Compound & Symmetry & Functional & Result \\
\hline
cubic UOs$_{3}$ & Pm-3m & DFT-r2SCAN & plasma frequency 7.24 eV; root-mean-square Fermi velocity 6.88 ×10⁵ m/s; bulk resistivity × electron mean free path 6.61 ×10⁻¹⁶ Ω m² \\
rhombohedral Y$_{4}$Rh$_{2}$Ga & R-3m & DFT-r2SCAN & plasma frequency 3.45 eV; root-mean-square Fermi velocity 4.32 ×10⁵ m/s; bulk resistivity × electron mean free path 18.6 ×10⁻¹⁶ Ω m²; plasma frequency along the direction where it is lowest 3.38 eV; largest intraband plasma frequency 3.58 eV; ρ × λ (best axis) 16.6 ×10⁻¹⁶ Ω m² \\